DFT (r2SCAN) gives YRuIn4 (Pmma) a ħω_p of 3.38 eV, an RMS Fermi velocity of 5.68 ×10⁵ m/s, a ρ0λ product of 25.6 ×10⁻¹⁶ Ω m², a minimum plasma frequency of 3.02 eV, a plasma frequency along the direction where it is highest of 3.69 eV and a best-axis ρλ of 21.3 ×10⁻¹⁶ Ω m².

DFT (r2SCAN) gives ZrTi3N4 (Pm-3m) a ħω_p of 7.47 eV, an RMS Fermi velocity of 7.19 ×10⁵ m/s and a ρ0λ product of 6.46 ×10⁻¹⁶ Ω m².